Calculated properties

Hf2ZrN [C2/m] was studied in mBEEF, where its N(E) within ~0.4 eV of EF equals 0.670 states/eV per atom.

Within rev-vdW-DF2, TaNbWMo [P4222] is found to have a N(E) within ~0.4 eV of EF of 0.726 states/eV per atom.